Computed values

| compound | space group | functional | result |
|---|---|---|---|
| MgWO2(O2)2 | C2 | r2SCAN | cell volume V 313.4 Å³; number of atoms in the cell 16 |
| K$_3$Y$_3$ThTe$_8$ | R-3m | r2SCAN+rVV10 | unit cell volume (hexagonal axes, 45 atoms) 1680 Å³ |
| Hf$_2$ZrNbO$_8$ | Pmm2 | PBE | unit cell volume (Z = 1) 134.2 Å³; volume per atom 11.18 Å³ |
| Ca$_2$Pd$_2$Sn$_3$ | C2/m | r2SCAN | conventional cell volume 324.4 Å³; number of atoms in the cell 14 |
| LaAu$_5$In | P4/nmm | r2SCAN | cell volume (Z = 2) 287.7 Å³; volume per atom 20.55 Å³ |
| Ni$_2$Cu | P-3m1 | r2SCAN+rVV10 | volume of the conventional unit cell (Z = 1) 32.02 Å³; volume per atom 10.67 Å³ |
| Cs$_2$SiB$_4$S$_9$ | C2 | r2SCAN+rVV10 | conventional cell volume (Z = 2) 782.7 Å³; volume per atom 24.46 Å³ |
| SrRhNiGa$_2$ | I-4m2 | r2SCAN | cell volume 186.5 Å³; number of formula units Z 2 |
| CuPt-ordered InSb$_{0.5}$As$_{0.5}$ | - | PET-MAD-S 1.6 (machine-learned potential) | unit-cell volume (hexagonal axes) 379.0 Å³; number of atoms in the cell 12 |
| CuAu-ordered In$_{0.5}$Ga$_{0.5}$P | - | GFN1-xTB (tight binding) | unit-cell volume 96.24 Å³; number of atoms in the cell 4 |
| Ta$_4$N$_5$ | I4/m | r2SCAN+rVV10 | unit cell volume (18 atoms) 199.8 Å³ |
| orthorhombic sodium fluoborate | - | PBEsol | cell volume 291.9 Å³; number of formula units Z 4 |
| ZrSi2 | Fddd | PBE | conventional cell volume (Z = 8) 399.5 Å³ |
| rock-salt yttrium mononitride | - | MACE-MPA-0+D3(BJ) (machine-learned potential) | cell volume V 116.1 Å³; number of atoms in the cell 8; volume per atom 14.51 Å³ |
| Sr$_3$Co$_2$RhIr$_3$Ge$_6$ | F222 | MACE-MPA-0 (machine-learned potential) | conventional cell volume (Z = 4) 1151 Å³ |
| FeAg$_3$ | Pmm2 | PBE | volume of the conventional unit cell (Z = 1) 66.15 Å³ |
| In$_3$NPSb | Cm | r2SCAN | volume of the conventional unit cell 298.0 Å³; number of atoms in the cell 12; volume per atom 24.83 Å³ |
| ordered MgS$_{0.2}$Te$_{0.8}$ | I-4m2 | PBEsol+D3(BJ) | unit cell volume 605.1 Å³; number of atoms in the cell 20 |
| ruthenium oxide | P4$_2$/mnm | OFR2 | volume of the unit cell (6 atoms) 62.15 Å³ |
| Ag2CdGeSeTe3 | Cm | PET-MAD-S 1.6 (machine-learned potential) | unit cell volume 492.1 Å³; number of formula units Z 2 |
| CsCO$_3$ | R-3c | PBEsol | unit-cell volume (hexagonal axes, 30 atoms) 691.0 Å³; volume per atom 23.03 Å³ |
| InSnBSe$_5$ | P-1 | r2SCAN+rVV10 | unit cell volume 806.7 Å³; number of atoms in the cell 32; volume per atom 25.21 Å³ |
| Mg4S3Te | P-4m2 | r2SCAN+rVV10 | volume of the unit cell 198.5 Å³; number of formula units Z 1 |
| Ba$_2$Cu$_3$O$_5$ | Cmmm | PBEsol | volume of the conventional unit cell 292.3 Å³; number of formula units Z 2 |
| Y$_2$ScN$_3$ | Immm | MACE-MPA-0 (machine-learned potential) | volume of the conventional unit cell (12 atoms) 164.9 Å³ |
| Cd$_3$SSe$_2$ | P3m1 | PET-OMat-S (machine-learned potential) | cell volume 343.5 Å³; number of formula units Z 2; volume per atom 28.62 Å³ |
| GeAsTe$_2$I | P3m1 | r2SCAN+rVV10 | unit cell volume 150.2 Å³; number of atoms in the cell 5 |
| tribarium silicate | I4/mcm | MACE-MPA-0 (machine-learned potential) | unit-cell volume (Z = 4) 628.8 Å³ |
| KI3 | Cmcm | r2SCAN+rVV10 | cell volume V (Z = 4) 695.0 Å³ |
| LaIrGaN | P4/nmm | HSE06 | unit cell volume (Z = 2) 139.7 Å³ |
| molybdenum mononitride | P6$_3$/mmc | SevenNet-0 (machine-learned potential) | unit cell volume (8 atoms) 81.79 Å³; volume per atom 10.22 Å³ |
| CaZnCdTeO6 | R3 | HSE06 | unit cell volume (hexagonal axes) 375.0 Å³; number of formula units Z 3 |